crystal, symmetry, system, functional, result
NiIrGe2, P21/c, (012) surface, RPBE, RPBE adsorption energy of H -0.30 eV
(10-10)-oriented Hf4 N3 Si1 surface, P63/mmc, -, RPBE, RPBE adsorption energy of H -0.40 eV; RPBE adsorption energy of S -1.92 eV; RPBE adsorption energy difference E_ads(H) − E_ads(S) 1.53 eV
Y4BiSb3, R-3m, (01-18) surface, RPBE, RPBE adsorption energy of H 0.72 eV; RPBE adsorption energy of CO -0.47 eV; ΔE_H* − ΔE_CO* from RPBE 1.19 eV
TbRu3B2, P6/mmm, (10-10) surface, RPBE, RPBE adsorption energy of H -0.85 eV; RPBE adsorption energy of N -1.31 eV; RPBE adsorption energy difference E_ads(H) − E_ads(N) 0.46 eV